Compound; Space group; Theory; Remark; ΔE_mix vs. Pmmn LaSeCl and Pmmn LaTeCl [meV per atom]
La4TeSe3Cl4; Fmm2, no. 42; rVV10; doubtful: the cell and its end members may not have kept one structure; 15.87